Calculations on cubic Li2RhSi (F-43m) with r2SCAN yield a magnetic moment of 0.00 μB per formula unit.